First-principles data

With r²SCAN+rVV10, we obtain for Ag₅SiTe₆ (C2/m) a Drude plasma energy ħΩ_p of 3.41 eV, an rms band velocity at the Fermi level of 4.96 ×10⁵ m/s, a product of resistivity and mean free path of 22.0 ×10⁻¹⁶ Ω m², a lowest free-carrier plasma energy of 3.16 eV, a max. plasma freq. of 3.56 eV and a product of resistivity and electron mean free path along the most favourable axis of 20.4 ×10⁻¹⁶ Ω m².

With HSE06, we obtain for Ta₂CrZn₂O₈ (P1̄) a max. abs. magnetic moment per Cr atom (within atomic spheres) of 3.10 μB.

Calculations on Cu₂PtSc (Pmmn) (slab: large) with RPBE yield a RPBE-calculated oxygen adsorption energy ΔE_O* of -1.048 eV.

Calculations on PmTl₃Sb₂S₆ (C2/m) with r²SCAN+rVV10 yield a valence-band hole effective mass at an angle of 15° to a of 0.56 mₑ, a hole effective mass at 15° from the c* axis of 1.4 mₑ and a mh* along b of 2.0 mₑ.

Calculations on TlCeP2Se6 (P21/c) with r²SCAN+rVV10 yield a Ce local moment of 1.01 μB.

With r2SCAN, we obtain for LiScTeSe (P3m1) a r2SCAN-calculated gap in the absence of spin-orbit effects of 1.31 eV.

Calculations on SnZnCs₂ (Cmcm) with HSE06 yield a volume per atom of 45.1 Å3/atom.

Calculations on Tl2UO6 (P321) with r2SCAN yield a mass per unit volume of 9.39 g/cm³, a formation energy ΔEcp relative to the most competing phases of 75 meV atom⁻¹ and an energy of cohesion of 4.76 eV/atom.

With r2SCAN, we obtain for Ti2As (Pnma) a volume per atom of 15.9 Å3/atom.

Calculations on Sn₂NaCl₅ (Pnnm) with r²SCAN+rVV10 yield an rms atomic displacement of sodium per Cartesian direction at 298 K of 0.176 Å, an rms atomic displacement of tin per Cartesian direction at 298 K of 0.150 Å and an rms atomic displacement of chlorine per Cartesian direction at 298 K of 0.161 Å.

With r²SCAN+U, we obtain for CoAgF₃ (R3̄c) a phonon free energy Fph(50 K) of 39 meV atom⁻¹, a phonon free energy Fph(100 K) of 35 meV atom⁻¹, a phonon free energy Fph(200 K) of 17 meV atom⁻¹, a phonon free energy Fph(298 K) of -11 meV atom⁻¹, a phonon free energy Fph(600 K) of -138 meV atom⁻¹ and a phonon free energy Fph(1000 K) of -365 meV atom⁻¹.

With r2SCAN, we obtain for chalcopyrite CuBS₂ a mass per unit volume of 4.09 g/cm³, a formation energy ΔEcp relative to the most competing phases of -16 meV atom⁻¹ and an energy of cohesion of 4.44 eV/atom.

With HSE06, we obtain for SrAgBi (P63/mmc) a calculated Eg^SOC of 0.00 eV.

Calculations on K2TlAs (Amm2) with PBEsol yield a bulk modulus B0 of 17 GPa.

With PBEsol+DMFT at 600 K with a fixed double counting, we obtain for TiFe₂Sb (Fm3̄m) (double counting: fixed, bands: pbesol, kelvin: 600) a magnetic-ion contribution to the states at the poorer edge of the DMFT gap (0 if there is no gap or a wide band sets it) of 0.00 %.

With r²SCAN+rVV10, we obtain for AlScBa₂S₅ (Cmc2₁) a calculated direct gap Eg^dir of 2.37 eV.